- monoclinic Ca3C3S (Cm, monoclinic): r2SCAN band-gap shift per unit pressure -43.4 meV/GPa, theoretical dE_g/d ln V 2.41 eV, theoretical logarithmic volume derivative of the minimum direct bandgap 2.02 eV, B 55.5 GPa
- alpha-quartz SiO2, pair made of arsenic substituting for silicon and interstitial oxygen: PBE0 (remark: the host may rearrange around As_Si–O_i(-3); As_Si–O_i(-3) may not be converged) (3−/−) charge transition level above the VBM 7.08 eV
- Sr2Sb2O7 (Imma): r2SCAN shear modulus 89 GPa, Young's modulus 222 GPa
- Ni4FeS4 (I-42m): r2SCAN shear modulus 41 GPa, Young's modulus 106 GPa
- tetragonal HfNi2Cu (I4/mmm, tetragonal): PBEsol stiffness matrix element C13 145.3 GPa, stiffness matrix element C33 267.5 GPa, stiffness matrix element C44 94.65 GPa, ν_H 0.319, longitudinal wave speed c_L in a polycrystal 4.973 km s⁻¹, polycrystalline transverse sound velocity 2.566 km s⁻¹
- monoclinic BiAs3S6 (P21/m, monoclinic): r2SCAN with spin–orbit coupling (remark: The undoped crystal's own electrons and holes change the coefficient by 10 μV/K or more up to 10¹⁹ per cm³ at 900 K, and the second set's often at heavier doping and lower temperature too. Those values hang on the gap, and on giving electrons and holes the same relaxation time. r2SCAN usually makes a gap too narrow. HSE06 gives these bands a gap of 1.26 eV) S_undoped(600 K) with DOS scattering -570 uV/K, S_undoped(900 K) with DOS scattering -407 uV/K
- tetragonal GaAl2As2Sb (I-4m2, tetragonal): PBEsol cell volume per atom 25 Å^3/atom
- monoclinic SrY2F8 (C2/m, monoclinic): MS2 theoretical band gap E_g 7.6 eV
- tetragonal La8Bi5As (I-4, tetragonal): r2SCAN+rVV10 DOS at E_F with SOC 0.90 per eV per atom
- tetragonal Sc3Mo4(001) (I4/mmm, tetragonal): PBEsol E_surf 0.8 J/m^2
- triclinic Mn5Nb(PO4)6 (P1, triclinic): r2SCAN+U 3d orbital population per Mn atom (occupied states) 5.0, Mn 3d-band center vs. VBM (occupied states) -3.22 eV, 4d orbital population per Nb atom (occupied states) 2.5, Nb 4d-band center vs. VBM (occupied states) -5.83 eV, 3p orbital population per P atom (occupied states) 1.0, P 3p-band center vs. VBM (occupied states) -6.02 eV
- cubic AlN (F-43m, cubic), temp. 600 K: r2SCAN wavenumber below which vibrational modes carry 50% of the heat current 246 cm^-1, wavenumber below which vibrational modes carry 90% of the heat current 440 cm^-1